DFT results

V2GaN in R-3m, #166 was studied in PBEsol (remark: without LO-TO splitting), where its top zone-centre optical mode equals 667 cm-1.

The (01-12) surface of Zr4O in R-3 (ending in 2 Zr over O) was studied in r2SCAN, where its electron work function equals 3.10 eV.

Within r2SCAN, lanthanum oxyselenide in I4/mmm, #139 is found to have a static dielectric constant of 25.0.

Rb4CdSb2 in R-3m was studied in r2SCAN+rVV10, where its principal EFG component Vzz at the Cd site equals -28.0 ×10²¹ V/m², its (Vxx − Vyy)/Vzz at the Cd site equals 0.00, its principal EFG component Vzz at the Sb site equals 16.6 ×10²¹ V/m², its (Vxx − Vyy)/Vzz at the Sb site equals 0.00, its Sb quadrupolar coupling constant CQ (absolute value) equals 218 MHz and its highest nuclear quadrupole resonance frequency of antimony equals 65.5 MHz.

Within BLYP, CrZrN2 in C2/m (spins parallel) is found to have an average volume per atom of 11.1 Å^3/atom.

Within r2SCAN+rVV10, Te2Se in R3m, #160 is found to have a one-dimensional rms displacement of Te atoms at 0 K of 0.043 Å and a one-dimensional rms displacement of Se atoms at 0 K of 0.050 Å.

Sm2OSeF2 in P6_3/m, #176 was studied in r2SCAN (remark: 4f levels left out), where its distance to the convex hull equals 0.0 meV per atom and its ρ equals 7.04 g/cm3.

Within r2SCAN, IrZn3 in Pmmn is found to have a bare intraband plasma frequency ħω_p of 5.22 eV, a minimum Drude plasma frequency over polarization directions of 4.33 eV, a lowest-energy plasmon of 16.78 eV, a −Re(ε)/Im(ε) at a wavelength of 633 nm of 0.02, an absorptance averaged over the solar spectrum in the opaque limit of 40 % and a T_lum (film thickness 10 nm) of 23 %.

Within r2SCAN, silicon monoselenide in P2_1/c, #14 is found to have a ρ of 3.46 g/cm3, a decomposition energy (negative if stable) of 53 meV per atom and a cohesive energy Ec of 3.94 eV atom⁻¹.

Within r2SCAN, NbWRh6 in P-6m2 is found to have a D(EF) of 0.61 per eV per atom.

Ca3Al2As4 in C2/c (+1.2% biaxial strain in the (010) plane) was studied in r2SCAN, where its total energy per atom referenced to zero strain equals 2.365 meV per atom and its average in-plane normal stress (+ tensile, − compressive) equals 1.261 GPa.

HfH2Te in R3m, #160 was studied in r2SCAN shifted to the HSE06 gap, where its theoretical absorption onset relative to the band gap equals 0.52 eV, its direct optical absorption onset E_onset at 10 μm⁻¹ equals 1.36 eV, its absorption coefficient at 589 nm from direct transitions equals 32 per μm and its photovoltaic efficiency limit of a 0.5 μm film from direct optical transitions equals 16.7 %.

Cs2CaMn2Te4 in C2/m, #12 (+1.6% biaxial strain in the (010) plane) was studied in PBEsol (remark: doubtful), where its hole effective mass (harmonic mean over directions) equals 0.530 m_e.

Within r2SCAN+rVV10, SnTaS3 in Pnma, #62 is found to have a density of states at the Fermi level with spin-orbit coupling of 0.38 per eV per atom.

Within r2SCAN, YSc2Au4Si4 in Immm (remark: metallic, and in good metals electrons carry most of the heat) is found to have a B/G of 2.12, a speed of sound (longitudinal) of 4.78 km s⁻¹, a speed of sound (transverse waves) of 2.57 km s⁻¹, an average sound velocity of 2.87 km s⁻¹, a Debye temperature of 327 K and an amorphous limit of the lattice thermal conductivity of 0.81 W/m·K.

Within r2SCAN+DMFT at 600 K with a fixed double counting, Nb2N3 in Pnma is found to have a magnetic-ion PDOS normalized to the total DOS at the poorer DMFT gap edge (0 when the gap is absent or determined by a wide band) of 0.00 %.

CsCl-type LaTl in Pm-3m, #221 was studied in r2SCAN, where its (1/ρ)(dρ/dT) at room temperature equals 0.34 % per K, its resistivity ρ at T = 77 K equals 13 μΩ cm, its 300 K resistivity of a 8 nm line along the most conductive of the three axes equals 89 μΩ cm, its electronic mean free path λ at room temperature weighted by contribution to the current equals 6.2 nm, its Drude momentum relaxation time at room temperature equals 7.0 fs and its electronic heat conductivity λe at room temperature by the Wiedemann–Franz–Lorenz law equals 13 W/m·K.

Within r2SCAN+rVV10, Os(0001) on Zr-terminated orthorhombic perovskite-structured CaZrO3(010) (remark: this method failed a lab check: a work of adhesion's change between two substrates) is found to have an ideal work of separation of 1.78 J m-2, a work of adhesion (capped at twice the metal surface energy) of 1.78 J m-2 and a wetting angle θ of 121 degrees.

Substitutional Nb on the Cu site in auricupride (AuCu3) (1 in 24) was studied in r2SCAN+SOC, where its substitution energy E_sub equals 1.01 eV.

RbMgAsCl6 in P312, #149 was studied in HSE06, where its theoretical smallest direct gap equals 4.557 eV.

Within r2SCAN+rVV10, C2/m NbAs2(001) on Ia-3 La2O3(110) is found to have a minimum interfacial distance of 1.95 Å and an interfacial dipole energy of 2.53 eV.

KCrSe2 in R3m was studied in r2SCAN, where its magnetic moment at the Cr site equals 3.00 μB.

Within r2SCAN, Cd2ZnPuO6 in R3, #146 is found to have an electron density-of-states effective mass of 30 m_e, a NC (300 K) of 4.2e+21 per cm³, a CB1–CB2 separation within the CBM spin channel of 0.00 eV, a hole eff. mass of 4.6 m_e, a hole DOS effective mass of 8.6 m_e and a valence band effective density of states Nv at room temperature of 6.3e+20 per cm³.

Holes in Ca2Pd(PO4)2 in C2/m, #12 was studied in HSE06 + spin-orbit coupling (remark: The holes are so heavy that they may hop rather than move in bands, which the calculation assumes), where its (S²σ/τ)_max at room temperature equals 14 ×10¹⁰ W/(m K² s), its (S²σ/τ)_max at T = 600 K equals 16 ×10¹⁰ W/(m K² s) and its (S²σ/τ)_max at T = 900 K equals 16 ×10¹⁰ W/(m K² s).

Within r2SCAN+D3(BJ)-ATM, Be2PN3 in Cmc2_1, #36 is found to have a static dielectric constant of 8.6.

Sr2Ga7Si in P-4m2, #115 was studied in r2SCAN, where its bulk modulus B equals 60 GPa.

Within r2SCAN shifted to the HSE06 gap, SrAg2GeS4 in I222, #23 is found to have a theoretical absorption onset relative to the band gap of 1.38 eV, a direct optical absorption onset E_onset at 10 μm⁻¹ of 3.44 eV, an absorption coefficient at 589 nm from direct transitions of 0.18 per μm and a photovoltaic efficiency limit of a 0.5 μm film from direct optical transitions of 6.7 %.

Within r2SCAN, pyroxene-type BiGaO3 is found to have a B/G of 2.14, a speed of sound (longitudinal) of 4.42 km s⁻¹, a speed of sound (transverse waves) of 2.37 km s⁻¹, an average sound velocity of 2.65 km s⁻¹, a Debye temperature of 327 K and an amorphous limit of the lattice thermal conductivity of 0.88 W/m·K.

Within r2SCAN, MoRhIr6 in P-6m2, #187 is found to have a density of states at the Fermi level with spin-orbit coupling of 0.95 per eV per atom.

Fr2PbF4 in I4/mmm, #139 was studied in r2SCAN shifted to the HSE06 gap, where its long-wavelength refractive index equals 1.66, its clamped-ion dielectric permittivity ε(∞) equals 2.77, its n(589 nm) equals 1.69, its long-wavelength refractive-index anisotropy equals 0.005, its Δn(589 nm) equals 0.009 and its Abbe value equals 34.

Within r2SCAN, ScMnSi in P4/nmm, #129 is found to have a 3d-projected electron count per Sc site in the occupied bands of 1.9, a barycentre of the filled part of the Sc 3d band referenced to the Fermi energy of -1.91 eV, a 3d-projected electron count per Mn site in the occupied bands of 5.7, a barycentre of the filled part of the Mn 3d band referenced to the Fermi energy of -3.10 eV, a 3p-projected electron count per Si site in the occupied bands of 3.5 and a barycentre of the filled part of the Si 3p band referenced to the Fermi energy of -3.01 eV.

Y2Fe3Al in R-3m, #166 was studied in r2SCAN, where its magnetic moment equals 0.00 μ_B/atom.